trigonal RuCoPbO6 in No. 149
functional: r²SCAN-L
average DOS within approximately ±0.4 eV of the Fermi level: 0.466 states/eV per atom
spin polarization P close to the Fermi level: 37.46 %
maximum local spin moment: 0.927 Bohr magnetons